Compound	Symmetry	Method	Maximum TSM electromechanical coupling k² [%]	Maximum effective transverse piezoelectric coefficient e31,f [C/m2]	Maximum harvesting FOM (e31,f)²/(ε_0ε_r) [GPa]
BaHgSe2	Pmc21	r2SCAN+rVV10 and r2SCAN	5.2	0.33	0.77
tetragonal Al3CuP2Se2	P-4m2	r2SCAN meta-GGA	0.0	0.04	0